Calculated properties

crystal, space group, functional, result
Dy2Y2BICl4, No. 12, r2SCAN+rVV10, minimum Y–B interatomic distance 2.47 Å; minimum Dy–B interatomic distance 2.56 Å; minimum Y–Cl interatomic distance 2.72 Å; minimum Dy–I interatomic distance 3.18 Å
Sc2TiZnC, No. 123, DFT-r2SCAN, minimum Ti–C interatomic distance 2.09 Å; minimum Sc–C interatomic distance 2.24 Å; minimum Sc–Zn interatomic distance 3.06 Å
Ti3CrB4, Pmmm, DFT-r2SCAN, NN B–B separation 1.76 Å; minimum Cr–B interatomic distance 2.35 Å; minimum Ti–B interatomic distance 2.35 Å
BaNiSb2, Cmcm, r2SCAN+rVV10, minimum Ni–Sb interatomic distance 2.54 Å; minimum Ba–Sb interatomic distance 3.53 Å